Ba2AlS4 (space group P-1), (100) surface, ending in S over AlS by r²SCAN+rVV10 => S surface-atom displacement along the outward normal, referenced to the slab center -0.11 Å